1. Zr3Te4S2 [No. 156]: r²SCAN+rVV10 electronic DOS at the Fermi energy 0.12 per eV per atom